At the r²SCAN+rVV10 level, As$_2$Cs$_3$Sc (space group Ibam) shows a volume of the unit cell of 949.7 Å³ and a number of formula units Z of 4.